{"compound": "K8AuI3Br4", "space_group": "R-3m", "method": "r2SCAN+rVV10", "number of electrons in occupied 4p states per Br atom": 5.8, "DOS-weighted average of E − E_VBM over occupied Br 4p states [eV]": -1.59}
{"compound": "Cu4SbP10", "space_group": "R3m", "method": "r2SCAN", "number of electrons in occupied 3p states per P atom": 3.6, "band center ε_3p − EF of occupied P states [eV]": -5.01}
{"compound": "TlGeI3", "space_group": "Pnma", "method": "r2SCAN+rVV10", "number of electrons in occupied 5p states per I atom": 5.2, "DOS-weighted average of E − E_VBM over occupied I 5p states [eV]": -1.97}
{"compound": "La3GaO", "space_group": "P4/mmm", "method": "r2SCAN", "number of electrons in occupied 5d states per La atom": 2.1, "band center ε_5d − EF of occupied La states [eV]": -1.72, "number of electrons in occupied 4f states per La atom": 0.2, "band center ε_4f − EF of occupied La states [eV]": -1.55, "number of electrons in occupied 4s states per Ga atom": 1.2, "band center ε_4s − EF of occupied Ga states [eV]": -6.02}
{"compound": "MnRhPd6", "space_group": "C2/m", "method": "r2SCAN", "number of electrons in occupied 3d states per Mn atom": 5.4, "band center ε_3d − EF of occupied Mn states [eV]": -2.98, "number of electrons in occupied 4d states per Rh atom": 8.2, "band center ε_4d − EF of occupied Rh states [eV]": -2.39, "number of electrons in occupied 4d states per Pd atom": 9.3, "band center ε_4d − EF of occupied Pd states [eV]": -2.72}
{"compound": "Ta2CoAs", "space_group": "P21/m", "method": "r2SCAN", "number of electrons in occupied 5d states per Ta atom": 4.1, "band center ε_5d − EF of occupied Ta states [eV]": -2.88, "number of electrons in occupied 3d states per Co atom": 7.8, "band center ε_3d − EF of occupied Co states [eV]": -2.33, "number of electrons in occupied 4s states per As atom": 1.5, "band center ε_4s − EF of occupied As states [eV]": -13.05}
{"compound": "BaHf4S8", "space_group": "R-3m", "method": "r2SCAN+rVV10", "number of electrons in occupied 5p states per Ba atom": 6.0, "band center ε_5p − EF of occupied Ba states [eV]": -14.21, "number of electrons in occupied 5d states per Hf atom": 2.8, "number of electrons in occupied 3p states per S atom": 4.7, "band center ε_3p − EF of occupied S states [eV]": -4.33}
{"compound": "Zr6ZnGa5", "space_group": "Immm", "method": "r2SCAN", "number of electrons in occupied 4p states per Ga atom": 2.3, "band center ε_4p − EF of occupied Ga states [eV]": -2.68}
{"compound": "La3Rh4Pb13", "space_group": "Pm-3n", "method": "r2SCAN", "number of electrons in occupied 5d states per La atom": 2.1, "band center ε_5d − EF of occupied La states [eV]": -2.58, "number of electrons in occupied 4f states per La atom": 0.2, "band center ε_4f − EF of occupied La states [eV]": -1.42, "number of electrons in occupied 4d states per Rh atom": 8.4, "band center ε_4d − EF of occupied Rh states [eV]": -2.48}
{"compound": "Fe3Pt12Al", "space_group": "P4/mmm", "method": "r2SCAN", "number of electrons in occupied 3d states per Fe atom": 6.3, "band center ε_3d − EF of occupied Fe states [eV]": -4.22, "number of electrons in occupied 5d states per Pt atom": 9.0, "band center ε_5d − EF of occupied Pt states [eV]": -3.67, "number of electrons in occupied 3p states per Al atom": 2.1, "band center ε_3p − EF of occupied Al states [eV]": -5.09}
{"compound": "Sr2ZnN2", "space_group": "I4/mmm", "method": "r2SCAN", "number of electrons in occupied 3d states per Zn atom": 9.9, "DOS-weighted average of E − E_VBM over occupied Zn 3d states [eV]": -6.95, "number of electrons in occupied 2p states per N atom": 4.8, "DOS-weighted average of E − E_VBM over occupied N 2p states [eV]": -1.58}
{"compound": "C5H3AgN6", "space_group": "P21/c", "method": "r2SCAN+rVV10", "number of electrons in occupied 1s states per H atom": 0.6, "DOS-weighted average of E − E_VBM over occupied H 1s states [eV]": -6.92}
{"compound": "YMgSc4Se8", "space_group": "R3m", "method": "r2SCAN+rVV10", "number of electrons in occupied 4d states per Y atom": 1.8, "number of electrons in occupied 3d states per Sc atom": 1.6, "number of electrons in occupied 4p states per Se atom": 4.9, "band center ε_4p − EF of occupied Se states [eV]": -4.17}
{"compound": "Nb2CoAs", "space_group": "P21/m", "method": "r2SCAN", "number of electrons in occupied 4p states per As atom": 3.6, "band center ε_4p − EF of occupied As states [eV]": -4.93}
{"compound": "BaAu4Sn12", "space_group": "Im-3", "method": "r2SCAN", "number of electrons in occupied 5p states per Ba atom": 6.0, "band center ε_5p − EF of occupied Ba states [eV]": -14.05, "number of electrons in occupied 5d states per Au atom": 9.5, "band center ε_5d − EF of occupied Au states [eV]": -5.32, "number of electrons in occupied 5s states per Sn atom": 1.6, "band center ε_5s − EF of occupied Sn states [eV]": -7.07}
{"compound": "CsK2ScF6", "space_group": "P21/c", "method": "r2SCAN", "number of electrons in occupied 2p states per F atom": 5.7, "DOS-weighted average of E − E_VBM over occupied F 2p states [eV]": -0.82}
{"compound": "La2PtZn3Ge4", "space_group": "P-4m2", "method": "r2SCAN", "number of electrons in occupied 3d states per Zn atom": 9.9, "band center ε_3d − EF of occupied Zn states [eV]": -7.99, "number of electrons in occupied 4s states per Ge atom": 1.5, "band center ε_4s − EF of occupied Ge states [eV]": -8.91, "number of electrons in occupied 4p states per Ge atom": 3.2, "band center ε_4p − EF of occupied Ge states [eV]": -3.37}
{"compound": "C24H24I2S2Si2", "space_group": "P-1", "method": "r2SCAN+rVV10", "number of electrons in occupied 3p states per Si atom": 1.9, "number of electrons in occupied 2p states per C atom": 3.2, "number of electrons in occupied 1s states per H atom": 0.6, "DOS-weighted average of E − E_VBM over occupied H 1s states [eV]": -5.85, "number of electrons in occupied 3p states per S atom": 3.9, "number of electrons in occupied 5p states per I atom": 5.0}
{"compound": "La3NiRh2In2Sn", "space_group": "Amm2", "method": "r2SCAN", "number of electrons in occupied 4d states per Rh atom": 8.4, "band center ε_4d − EF of occupied Rh states [eV]": -2.14, "number of electrons in occupied 5s states per In atom": 1.2, "band center ε_5s − EF of occupied In states [eV]": -5.56, "number of electrons in occupied 5p states per In atom": 2.1, "band center ε_5p − EF of occupied In states [eV]": -2.34}
{"compound": "La4PtAu3", "space_group": "Pmm2", "method": "r2SCAN", "number of electrons in occupied 5d states per Au atom": 9.5, "band center ε_5d − EF of occupied Au states [eV]": -5.06}
{"compound": "Mg2CoRuAs2", "space_group": "Ibam", "method": "r2SCAN", "number of electrons in occupied 3d states per Co atom": 8.0, "band center ε_3d − EF of occupied Co states [eV]": -1.89, "number of electrons in occupied 4d states per Ru atom": 7.6, "band center ε_4d − EF of occupied Ru states [eV]": -2.67, "number of electrons in occupied 4s states per As atom": 1.7, "band center ε_4s − EF of occupied As states [eV]": -12.26}
{"compound": "Ce6OsBr10", "space_group": "P-1", "method": "r2SCAN+U", "number of electrons in occupied 4p states per Br atom": 5.3, "DOS-weighted average of E − E_VBM over occupied Br 4p states [eV]": -4.87}
{"compound": "Ag2Au2Ga3", "space_group": "C2/m", "method": "r2SCAN", "number of electrons in occupied 4d states per Ag atom": 9.8, "band center ε_4d − EF of occupied Ag states [eV]": -4.68, "number of electrons in occupied 5d states per Au atom": 9.6, "band center ε_5d − EF of occupied Au states [eV]": -5.41, "number of electrons in occupied 4s states per Ga atom": 1.3, "band center ε_4s − EF of occupied Ga states [eV]": -6.45}
{"compound": "CaAu2Al2", "space_group": "I4/mmm", "method": "r2SCAN", "number of electrons in occupied 5d states per Au atom": 9.6, "band center ε_5d − EF of occupied Au states [eV]": -5.52, "number of electrons in occupied 3p states per Al atom": 2.5, "band center ε_3p − EF of occupied Al states [eV]": -3.61}